triclinic CrW3(PO4)6 (P1, triclinic) / r2SCAN+U shifted to the HSE06 gap / calculated E_onset − Eg: 0.15 eV / direct optical absorption onset E_onset at 10 μm⁻¹: 3.92 eV / α at 589 nm (direct transitions only): 3.9 per μm / ideal PCE at 0.5 μm absorber thickness (direct transitions only): 21.3 %
TlCuZrS3 (Cmcm) / r2SCAN shifted to the HSE06 gap / calculated E_onset − Eg: 0.18 eV / direct optical absorption onset E_onset at 10 μm⁻¹: 2.66 eV / α at 589 nm (direct transitions only): 6.5 per μm / ideal PCE at 0.5 μm absorber thickness (direct transitions only): 25.1 %